First-principles data

According to DFT-r2SCAN, Ca2Ga2GeO7 [P2_1] has a high-frequency dielectric constant of 3.15, an ionic part of the relative permittivity of 11.0, an index of refraction (n) of 1.77, a n_max − n_min of 0.012, a reflectance in the transparent region below the gap of 0.078 and an electronic part of the polarisability (αel) of 16.1 Å³ per formula unit.
According to DFT-HSE06, Mg4P6ON12 [I-43m] has a high-frequency dielectric constant of 3.54, an index of refraction (n) of 1.88, a n_max − n_min of 0.000, a reflectance in the transparent region below the gap of 0.094 and an electronic part of the polarisability (αel) of 29.0 Å³ per formula unit.
At the DFT-HSE06 level, shirokshinite (KNaMg2Si4O10F2) shows a high-frequency dielectric constant of 2.33, an index of refraction (n) of 1.53, a n_max − n_min of 0.025, a reflectance in the transparent region below the gap of 0.043 and an electronic part of the polarisability (αel) of 17.7 Å³ per formula unit.
According to DFT-HSE06, Ge2OF4 [Cc] has a high-frequency dielectric constant of 2.33, an index of refraction (n) of 1.53, a n_max − n_min of 0.040, a reflectance in the transparent region below the gap of 0.044 and an electronic part of the polarisability (αel) of 8.39 Å³ per formula unit.
At the r²SCAN and r²SCAN+rVV10 level, MgBeTe2 [P-4m2] shows a high-frequency dielectric constant of 5.93, an ionic part of the relative permittivity of 2.26, an index of refraction (n) of 2.44, a n_max − n_min of 0.006, a reflectance in the transparent region below the gap of 0.175 and an electronic part of the polarisability (αel) of 16.4 Å³ per formula unit.
At the r²SCAN+rVV10 and HSE06 level, VC10N2H8F3 [I222] shows a high-frequency dielectric constant of 2.96, an ionic part of the relative permittivity of 1.21, an index of refraction (n) of 1.72, a n_max − n_min of 0.446, a reflectance in the transparent region below the gap of 0.070 and an electronic part of the polarisability (αel) of 21.9 Å³ per formula unit.
According to DFT-r2SCAN, Na2Al2Si3O10·2H2O [Fdd2] has a high-frequency dielectric constant of 2.20, an ionic part of the relative permittivity of 2.54, an index of refraction (n) of 1.48, a n_max − n_min of 0.012, a reflectance in the transparent region below the gap of 0.038 and an electronic part of the polarisability (αel) of 19.1 Å³ per formula unit. In the lab, it shows a refractive index of 1.48 (natrolite, at 589 nm, single value) and a size of the birefringence of 0.012 (natrolite, at 589 nm, approximate).
According to DFT-r2SCAN, LaTeF [P6_3/mmc] has a high-frequency dielectric constant of 7.09, an ionic part of the relative permittivity of 12.0, an index of refraction (n) of 2.66, a n_max − n_min of 0.139, a reflectance in the transparent region below the gap of 0.206 and an electronic part of the polarisability (αel) of 11.7 Å³ per formula unit.
According to DFT-r2SCAN, Mg2WO5 [Cmcm] has a high-frequency dielectric constant of 3.86, an index of refraction (n) of 1.96, a n_max − n_min of 0.138, a reflectance in the transparent region below the gap of 0.106, an electronic part of the polarisability (αel) of 11.1 Å³ per formula unit and a maximum polar LO phonon wavenumber of 916 cm⁻¹.
According to r²SCAN and HSE06, NaLiYb2F8 [Cmcm] has a high-frequency dielectric constant of 2.18, an ionic part of the relative permittivity of 9.73, an index of refraction (n) of 1.48, a n_max − n_min of 0.005, a reflectance in the transparent region below the gap of 0.037 and an electronic part of the polarisability (αel) of 9.90 Å³ per formula unit.
At the DFT-r2SCAN level, BiGa3(BO3)4 [R32] shows a high-frequency dielectric constant of 3.71, an ionic part of the relative permittivity of 9.80, an index of refraction (n) of 1.93, a n_max − n_min of 0.099, a reflectance in the transparent region below the gap of 0.100 and an electronic part of the polarisability (αel) of 22.1 Å³ per formula unit.
According to DFT-HSE06, CaCuO2 [Cmmm] has a high-frequency dielectric constant of 5.50, an index of refraction (n) of 2.35, a n_max − n_min of 0.514, a reflectance in the transparent region below the gap of 0.162 and an electronic part of the polarisability (αel) of 6.88 Å³ per formula unit.
At the r²SCAN+U and HSE06 level, orthorhombic perovskite calcium manganite shows a high-frequency dielectric constant of 6.94, an ionic part of the relative permittivity of 29.1, an index of refraction (n) of 2.63, a n_max − n_min of 0.026, a reflectance in the transparent region below the gap of 0.202 and an electronic part of the polarisability (αel) of 8.17 Å³ per formula unit.
At the r²SCAN+U and HSE06 level, orthorhombic yttrium chromite shows a high-frequency dielectric constant of 4.60, an ionic part of the relative permittivity of 11.3, an index of refraction (n) of 2.14, a n_max − n_min of 0.034, a reflectance in the transparent region below the gap of 0.132 and an electronic part of the polarisability (αel) of 7.13 Å³ per formula unit.
According to DFT-HSE06, Ba2Gd2Si4O13 [C2/c] has a high-frequency dielectric constant of 3.05, an index of refraction (n) of 1.75, a n_max − n_min of 0.030, a reflectance in the transparent region below the gap of 0.074 and an electronic part of the polarisability (αel) of 27.9 Å³ per formula unit.
At the DFT-r2SCAN level, SrCuScTeS2 [Cmcm] shows a high-frequency dielectric constant of 7.37, an ionic part of the relative permittivity of 11.0, an index of refraction (n) of 2.71, a n_max − n_min of 0.491, a reflectance in the transparent region below the gap of 0.213 and an electronic part of the polarisability (αel) of 23.3 Å³ per formula unit.
According to DFT-HSE06, alpha-boron has a high-frequency dielectric constant of 8.38, an index of refraction (n) of 2.90, a n_max − n_min of 0.382, a reflectance in the transparent region below the gap of 0.237 and an electronic part of the polarisability (αel) of 1.23 Å³ per formula unit. Measurements on B (beta-rhombohedral, R-3m) find an electronic permittivity of 8.4 (polycrystal, short-wavelength side of the 21 um absorption band). Measurements on B (phase not stated) find a refractive index of 3.4.
At the DFT-HSE06 level, lanthanum magnesium hexaaluminate (LaMgAl11O19) [P6_3mc] shows a high-frequency dielectric constant of 3.18, an index of refraction (n) of 1.78, a n_max − n_min of 0.006, a reflectance in the transparent region below the gap of 0.079 and an electronic part of the polarisability (αel) of 30.0 Å³ per formula unit. In the lab, LaMgAl11O19 (hexagonal, P63/mmc) shows a refractive index of 1.764 (single crystal, along c).
At the DFT-HSE06 level, Tm2V2O7 [Fd-3m] shows a high-frequency dielectric constant of 5.49, an index of refraction (n) of 2.34, a n_max − n_min of 0.000, a reflectance in the transparent region below the gap of 0.161 and an electronic part of the polarisability (αel) of 17.4 Å³ per formula unit.
According to DFT-HSE06, Dy3TaO7 [C222_1] has a high-frequency dielectric constant of 3.99, an index of refraction (n) of 2.00, a n_max − n_min of 0.040, a reflectance in the transparent region below the gap of 0.111 and an electronic part of the polarisability (αel) of 17.4 Å³ per formula unit.
According to DFT-r2SCAN, Sr2Mg2P3 [C2/m] has a high-frequency dielectric constant of 7.51, an ionic part of the relative permittivity of 7.08, an index of refraction (n) of 2.74, a n_max − n_min of 0.115, a reflectance in the transparent region below the gap of 0.216 and an electronic part of the polarisability (αel) of 27.5 Å³ per formula unit.
At the DFT-HSE06 level, Rb2FeI4 [P21] shows a high-frequency dielectric constant of 3.24, an index of refraction (n) of 1.80, a n_max − n_min of 0.015, a reflectance in the transparent region below the gap of 0.082 and an electronic part of the polarisability (αel) of 30.7 Å³ per formula unit.
According to DFT-r2SCAN, La2AlN3 [C2/c] has a high-frequency dielectric constant of 7.31, an ionic part of the relative permittivity of 27.8, an index of refraction (n) of 2.70, a n_max − n_min of 0.109, a reflectance in the transparent region below the gap of 0.212 and an electronic part of the polarisability (αel) of 14.9 Å³ per formula unit.
According to HSE06+D3, chalcopyrite zinc silicon arsenide has a high-frequency dielectric constant of 10.1. As measured, it has an electronic permittivity of 10.475 (along c).
At the DFT-HSE06 level, C12H6N4O2Zn [Pc] shows a high-frequency dielectric constant of 3.20, an index of refraction (n) of 1.79, a n_max − n_min of 0.540, a reflectance in the transparent region below the gap of 0.080 and an electronic part of the polarisability (αel) of 26.2 Å³ per formula unit.
According to DFT-HSE06, CrH2P3O10 [P21/c] has a high-frequency dielectric constant of 2.58, an index of refraction (n) of 1.61, a n_max − n_min of 0.008, a reflectance in the transparent region below the gap of 0.054 and an electronic part of the polarisability (αel) of 15.1 Å³ per formula unit.
According to r²SCAN and HSE06, AgMgF6 [P-1] has a high-frequency dielectric constant of 3.31, an ionic part of the relative permittivity of 3.02, an index of refraction (n) of 1.82, a n_max − n_min of 0.247, a reflectance in the transparent region below the gap of 0.084 and an electronic part of the polarisability (αel) of 10.3 Å³ per formula unit.
At the DFT-HSE06 level, YCrO4F [C2/m] shows a high-frequency dielectric constant of 3.14, an index of refraction (n) of 1.77, a n_max − n_min of 0.066, a reflectance in the transparent region below the gap of 0.078 and an electronic part of the polarisability (αel) of 10.4 Å³ per formula unit.
At the DFT-r2SCAN level, Na2BiSbS4 [P21/m] shows a high-frequency dielectric constant of 7.58, a lowest optical phonon frequency ω_opt(Γ) of 6 cm⁻¹, a top of the phonon spectrum at Γ with the LO–TO correction applied of 311 cm⁻¹ and a mean polar phonon frequency of 6 cm⁻¹.
At the DFT-HSE06 level, CuSbBO5 [C2/c] shows a high-frequency dielectric constant of 3.76, an index of refraction (n) of 1.94, a n_max − n_min of 0.167, a reflectance in the transparent region below the gap of 0.102 and an electronic part of the polarisability (αel) of 9.54 Å³ per formula unit.
At the r²SCAN+rVV10 and HSE06 level, Mn(SeO4)2 [C2/m] shows a high-frequency dielectric constant of 3.56, an ionic part of the relative permittivity of 3.95, an index of refraction (n) of 1.89, a n_max − n_min of 0.593, a reflectance in the transparent region below the gap of 0.094 and an electronic part of the polarisability (αel) of 16.2 Å³ per formula unit.
According to r²SCAN+U and HSE06, KFe3(SeO4)2(OH)6 [R-3m] has a high-frequency dielectric constant of 3.24, an ionic part of the relative permittivity of 4.91, an index of refraction (n) of 1.80, a n_max − n_min of 0.076, a reflectance in the transparent region below the gap of 0.082 and an electronic part of the polarisability (αel) of 28.5 Å³ per formula unit.